Simulation summary

Formula	Space group	Method	Remark	Result
NaAsS2	Fdd2	DFT-PBEsol	-	volume of the unit cell 673.6 Å³; number of formula units Z 8
CsRbLi₂SnO₄	P1̄, triclinic	MACE-MPA-0+D3(BJ) (machine-learned potential)	-	volume of the unit cell 310.6 Å³; number of formula units Z 2; volume per atom 17.25 Å³
Cu₂AlBS₄	I4̄, tetragonal	PET-OMAD-S (machine-learned potential)	-	volume of the unit cell 253.6 Å³; number of formula units Z 2
Bi₈Se₃S	P3m1, trigonal	GFN1-xTB (tight binding)	doubtful: it relaxed to a cell whose proportions differ from the given one's by over 8%	unit-cell volume 334.8 Å³; number of atoms in the cell 12; volume per atom 27.90 Å³
SrNbNiAs₂	I4̄m2, tetragonal	r2SCAN+rVV10	-	unit-cell volume (Z = 2) 205.4 Å³
GeSiC₂	P6̄m2, hexagonal	rev-vdW-DF2	-	unit cell volume 60.23 Å³; number of formula units Z 1
SrMg2Cu2	I4/mmm	DFT-PBEsol	-	unit-cell volume 214.7 Å³; number of formula units Z 2; volume per atom 21.47 Å³
Al2Ge2O7	C2/c	r2SCAN+rVV10	-	unit cell volume 499.0 Å³; number of atoms in the cell 44; volume per atom 11.34 Å³
Ga2V4O9	P-3c1	r2SCAN+rVV10	-	conventional cell volume 295.8 Å³; number of atoms in the cell 30
Gd₂Ag₂Pb	P4/mbm, tetragonal	PBE+U	-	conventional cell volume 256.0 Å³; number of formula units Z 2
Na3Li3H4At2	C222	DFT-PBEsol	-	unit-cell volume (24 atoms) 413.6 Å³
LaRuGe	P4/nmm	r2SCAN+rVV10	-	volume of the unit cell (6 atoms) 131.0 Å³; volume per atom 21.83 Å³
Cd2Al	Cmmm	r2SCAN+rVV10	-	unit cell volume 238.7 Å³; number of formula units Z 4; volume per atom 19.89 Å³
Cs₂TaI₂Br₄	I4/mmm, tetragonal	r2SCAN+rVV10	-	unit cell volume 665.6 Å³; number of formula units Z 2
Sr₂PtAs₂	C2/m, monoclinic	r2SCAN+rVV10	-	cell volume (Z = 4) 509.4 Å³; volume per atom 25.47 Å³
niobium(IV) sulfide	P6₃/mmc, hexagonal	PBE+D3(BJ)	-	unit-cell volume 108.6 Å³; number of atoms in the cell 6; volume per atom 18.10 Å³
K₂SrCr₂O₈	R3̄m, rhombohedral	DFT-r2SCAN	-	conventional cell volume (hexagonal axes, Z = 3) 580.3 Å³
Co₈SiGe₃	Imm2, orthorhombic	MACE-MPA-0 (machine-learned potential)	-	unit-cell volume (24 atoms) 275.0 Å³
TaMoAu₂	Cmmm, orthorhombic	DFT-PBEsol	-	cell volume V (Z = 2) 130.9 Å³
RuV2O7	C2/m	r2SCAN+rVV10	-	volume of the unit cell (Z = 2) 270.2 Å³
GeCSi₆	Cm, monoclinic	DFT-PBEsol	-	unit-cell volume 281.8 Å³; number of atoms in the cell 16
ZrMoS4	Cm	DFT (LDA)	-	cell volume (12 atoms) 218.4 Å³
IrTcCl₆	P3̄1m, trigonal	r2SCAN+rVV10	-	cell volume (Z = 1) 188.6 Å³
InGa5As6	Cm	DFT-PBEsol	-	unit-cell volume 571.4 Å³; number of formula units Z 2